Calculations on C$_{6}$H$_{24}$N$_{4}$O$_{8}$ [No. 2] with r2SCAN+rVV10 yield a volume of the unit cell (Z = 1) of 315.4 Å³.